First-principles data

According to DFT (PBEsol), full-Heusler Mn2VAl has a conventional cell volume (Z = 4) of 189.4 Å³.
According to DFT (PBEsol), CoRuZrSi2 (F222) has a conventional cell volume of 855.2 Å³ and a number of formula units Z of 12.